First-principles data

InTlF₄ (C2/c)
functional: r2SCAN
Bader partial charge averaged over Tl sites: 0.89 e
Bader partial charge averaged over In sites: 2.21 e
Bader partial charge averaged over F sites: -0.77 e

V2PtC (R-3m)
functional: r2SCAN
Bader partial charge averaged over V sites: 1.37 e
Bader partial charge averaged over Pt sites: -0.96 e
Bader partial charge averaged over C sites: -1.78 e

Y3Ni4Cu2 (C2/m)
functional: r2SCAN
Bader partial charge averaged over Y sites: 1.58 e
Bader partial charge averaged over Ni sites: -0.89 e
Bader partial charge averaged over Cu sites: -0.59 e

Au₁₂Cu₃V (P4/mmm)
functional: r2SCAN
Bader partial charge averaged over V sites: 1.24 e
Bader partial charge averaged over Cu sites: 0.42 e
Bader partial charge averaged over Au sites: -0.21 e

In₃HgIr (Pm3̄m)
functional: r2SCAN
Bader partial charge averaged over Ir sites: -1.41 e
Bader partial charge averaged over Hg sites: -0.24 e
Bader partial charge averaged over In sites: 0.55 e

In4GeSb2Te (I-42m)
functional: r²SCAN+rVV10
Bader partial charge averaged over In sites: 0.57 e
Bader partial charge averaged over Ge sites: -0.49 e
Bader partial charge averaged over Sb sites: -0.55 e
Bader partial charge averaged over Te sites: -0.67 e

Au₈Pt (I4/mmm)
functional: r2SCAN
Bader partial charge averaged over Pt sites: -0.11 e
Bader partial charge averaged over Au sites: 0.01 e

Ir₃NiMg₂Si₄ (P4̄m2)
functional: r2SCAN
Bader partial charge averaged over Mg sites: 1.65 e
Bader partial charge averaged over Ni sites: -0.28 e
Bader partial charge averaged over Ir sites: -2.58 e
Bader partial charge averaged over Si sites: 1.18 e

Pd₂NdGe (Pnma)
functional: r2SCAN
Bader partial charge averaged over Nd sites: 1.60 e
Bader partial charge averaged over Pd sites: -0.71 e
Bader partial charge averaged over Ge sites: -0.18 e

C₇H₈Br₂ (P1̄)
functional: r²SCAN+rVV10
Bader partial charge averaged over C sites: -0.04 e
Bader partial charge averaged over H sites: 0.05 e
Bader partial charge averaged over Br sites: -0.07 e

Al₅Cu₅La₂ (Pmmm)
functional: r2SCAN
Bader partial charge averaged over La sites: 1.41 e
Bader partial charge averaged over Cu sites: -1.10 e
Bader partial charge averaged over Al sites: 0.53 e

PtPd₅Y₄ (C2/m)
functional: r2SCAN
Bader partial charge averaged over Y sites: 1.72 e
Bader partial charge averaged over Pd sites: -1.15 e
Bader partial charge averaged over Pt sites: -1.13 e

CeVOSe2 (C2/m)
functional: r2SCAN
Bader partial charge averaged over Ce sites: 2.03 e
Bader partial charge averaged over V sites: 1.42 e
Bader partial charge averaged over O sites: -1.31 e
Bader partial charge averaged over Se sites: -1.07 e

ZnLaSbO (R3̄m)
functional: r2SCAN
Bader partial charge averaged over La sites: 1.96 e
Bader partial charge averaged over Zn sites: 0.37 e
Bader partial charge averaged over Sb sites: -0.96 e
Bader partial charge averaged over O sites: -1.38 e

Ir₃RhCr (Cm)
functional: r2SCAN
Bader partial charge averaged over Cr sites: 1.02 e
Bader partial charge averaged over Rh sites: -0.07 e
Bader partial charge averaged over Ir sites: -0.32 e

ZnV₅ (C2/m)
functional: r2SCAN
Bader partial charge averaged over V sites: 0.19 e
Bader partial charge averaged over Zn sites: -0.93 e